First-principles data

| formula | space group | method | cell volume (Z = 1) [Å³] | volume per atom [Å³] |
|---|---|---|---|---|
| triclinic Li₁₂Zr₄Nb₄Te₇SeO₄₈ | #1 | r2SCANh | 821.6 | 10.81 |